Computed values

With HSE06, we obtain for RuPb2 (I4/mcm) (on the lattice of RuSn2) a near-Fermi-level density of states (DOS, window half-width ≈ 0.4 eV) of 0.471 states/eV per atom and a highest Γ-point phonon frequency of the simulation cell of 238.8 1/cm.

With PBEsol+SOC, we obtain for CrPt3 intermetallic (I4/mmm) (spins up-up-down-down) a near-Fermi-level density of states (DOS, window half-width ≈ 0.4 eV) of 1.070 states/eV per atom, a largest local magnetic moment (spin contribution) of 2.268 μ_B, a maximum absolute local orbital moment of 0.112 μ_B and a relative energy (ferromagnetic start = 0) of -42.04 meV per Cr atom. In the lab, CrPt3 (Pm-3m) shows an ordered moment of 2.22 μB (for Cr, 300 K, ordered alloy).